SnBaS3 in Pnma, no. 62
functional: AMSET without the carriers' screening of phonons (r2SCAN's bands fitted to HSE06's, with spin-orbit coupling)
AMSET-calculated hole mobility μh at 900 K: 2 cm²/(V s)
maximum p-type power factor at 900 K from AMSET: 5.1 μW/(cm K²)
S (AMSET, p = 10¹⁹ cm⁻³, T = 900 K): 520 uV/K
ZT_max (p-type, T = 900 K, κph assumed): 0.38
AMSET-calculated p-type mobility at 900 K along the axis with the second-highest mobility: 2 cm²/(V s)
polar optical phonon scattering rate of holes in the pure crystal at 900 K: 644.9 per ps